First-principles data

crystal, symmetry, system, theory, remark, CBM effective mass [m0]
MgHgO2, No. 166, -, TM, doubtful, 0.45
SrAlTaO5, C2/c, -, r2SCAN meta-GGA, -, 1.40
K2HgTiO4, No. 5, -, r2SCAN meta-GGA, -, 1.10
AgBiSiSe4, No. 1, -, GGA-PBEsol, -, 0.55
TlCdClF2, P4mm, -, r2SCAN+rVV10, -, 0.58
SrMnInCl5, No. 15, -, r2SCAN+U+rVV10, -, 1.90
Ac(CN2)Cl, No. 11, -, r2SCAN meta-GGA, -, 1.40
ZrSnPtS6, No. 156, +1% biaxial strain parallel to (0001), rev-vdW-DF2, -, 0.54
Rb3LuSc2Po6, No. 12, -, GGA-PBEsol, doubtful: it relaxed to a cell whose proportions differ from the given one's by over 8%, 0.55
Li2Mo4O13, P-1, -, r2SCAN meta-GGA, -, 5.40
Ta3PoI7, No. 156, -, r2SCAN+rVV10, -, 1.20
Lu2S3, No. 62, uniaxially strained by -2% along [001], r2SCAN meta-GGA, -, 0.43
Ag5BiTe4, Pmmn, -, r2SCAN+rVV10, -, 0.17
RaSnF6, No. 148, -, r2SCAN meta-GGA, -, 0.56
NaSrHfNbO6, No. 216, -, GGA-PBEsol, -, 0.48
TlTaOBr2Cl2, No. 5, -, r2SCAN+rVV10, -, 0.96
SrMg2Ga2N4, No. 8, -, r2SCAN meta-GGA, -, 0.23
tetragonal BaSnF4, -, -, r2SCAN+rVV10, -, 0.66
Rb2AgLuF6, No. 87, -, r2SCAN meta-GGA, -, 0.55
ZnSiO3, No. 62, -, TASK, -, 0.37
CsCaCO3F, No. 187, -, r2SCAN+D4, -, 0.52
MgTiF6, No. 225, -, GGA-PBEsol, doubtful, 5.75
BaPbHf2O6, No. 25, sheared by +2.25% between the [001] and [010] axes, GGA-PBEsol, -, 0.95
CsK2SbS4, No. 121, -, r2SCAN+rVV10, -, 1.30
LiMgAsO4, No. 63, -, r2SCAN meta-GGA, -, 0.48
C18H18ClFeN, No. 2, -, r2SCAN+rVV10, -, 14.00
Fr2LiBiBr6, No. 225, -, r2SCAN+rVV10, -, 0.53
MgP2, No. 33, -, r2SCAN meta-GGA, -, 0.63
Zr3SiO8, I-42m, -, GGA-PBEsol, -, 1.39
C11H9N5OS, No. 2, -, r2SCAN+rVV10, -, 9.20
Rb2TiI6, No. 225, -, r2SCAN+rVV10, -, 1.80
Li2O2, No. 189, -, r2SCAN meta-GGA, -, 0.80